NbNi2Zn2 in Cmmm by r2SCAN → electronic DOS at the Fermi energy 0.55 per eV per atom
Ag3VS4 in C2/c, No. 15 by r2SCAN → mean Bader basin volume V_Bader of Ag 21.1 Å^3, mean Bader basin volume V_Bader of V 9.7 Å^3, mean Bader basin volume V_Bader of S 26.0 Å^3
Tb3Si2S8I in C2/c, No. 15, (001) surface plane, Si-terminated, with S beneath, from the bulk band edges by HSE06 (remark: 4f levels left out) → VBM depth below vacuum 7.15 eV
TaRuAs in F-43m, No. 216 by PET-OMat-S (machine-learned potential) → B0 178 GPa
Ti3NbN4 in Pm-3m, No. 221, at 300 K by r2SCAN (remark: metallic, and in good metals electrons carry most of the heat; the lattice part leaves out scattering by electrons, so may be too high) → electronic part of the thermal conductivity at 300 K derived from the electrical resistivity via the W–F law 28 W m-1 K-1, κL 40 W m-1 K-1, kL (no isotope scattering) 43 W m-1 K-1, lattice thermal conductivity κL for 100 nm grains 18 W m-1 K-1, lattice thermal diffusivity (D_lat) 12 mm²/s, heat capacity at constant volume (Cv) 3.20 MJ/(m³ K), heat-capacity-weighted anharmonic linewidth (% of frequency) 0.83
MnBAsO in Pmc21, No. 26, at 6 GPa by HSE06 → total magnetic moment per atom 0.00 Bohr magnetons per atom
PbMgIn2I6 in R3, No. 146 by r2SCAN+rVV10 → main component Vzz of the EFG tensor at Pb 2.36 ×10²¹ V/m², (Vxx − Vyy)/Vzz at the Pb site 0.00, main component Vzz of the EFG tensor at Mg 0.082 ×10²¹ V/m², (Vxx − Vyy)/Vzz at the Mg site 0.00, magnitude of the Mg quadrupole coupling constant 0.394 MHz, highest nuclear quadrupole resonance frequency of magnesium 0.118 MHz
Y5SnTe5 in C2/m by r2SCAN+rVV10 → 46 component of the elastic stiffness tensor in Voigt notation -0.1 GPa
OsRuP4 in P2/m, No. 10, (110) surface plane, 10.1 Å film by PBEsol → surface energy 1.81 J/m^2
HT-clinoenstatite MgSiO3, missing Mg atom, site 4e at 0 0.74 0.25 by r2SCAN with HSE06 band edges → unpaired-electron count n_unp at a net charge of -1 1, unpaired-electron count n_unp at a net charge of -2 0.00
SrAu2AgGe, thin film exposing the (010) face, about 9 Å thick ({100} on the underlying tetragonal axes), with Pb for the outermost Ge by optB86b-vdW → density of states within about 0.2 eV of the Fermi energy 0.540 states/eV per atom
V5Fe4Co in P4/mmm, No. 123 by r2SCAN → optical reflectivity R at 450 nm 53 %, optical reflectivity R at 550 nm 51 %, optical reflectivity R at 633 nm 50 %, optical reflectivity R at 650 nm 50 %
cubic BP(110) on top of monoclinic SrNb2O6(010) by r2SCAN+rVV10 with HSE06 band edges → valence-band offset (BP minus SrNb2O6) 3.37 eV, conduction-band offset (BP minus SrNb2O6) 0.815 eV
Rb2MnNp3S8 in R3m, No. 160 by r2SCAN+rVV10 → energy above the hull (EAH) 78 meV per atom, atomization energy per atom 4.81 eV atom⁻¹, ρ_calc 4.52 g cm⁻³, heat of formation with spin-orbit effects included -1.630 eV atom⁻¹
CaLaGa3O7 in P21, No. 4 by r2SCAN → n-type DOS effective mass 0.41 mₑ, effective DOS Nc (T = 300 K) 6.7e+18 cm⁻³, ΔE to next CB 1.30 eV, hole mass 3.9 mₑ, hole DOS effective mass 4.3 mₑ, effective valence band density of states (300 K) 2.2e+20 cm⁻³
Y3Ru in Pnma by r2SCAN → nearest-neighbour bond length d(Y–Ru) 2.70 Å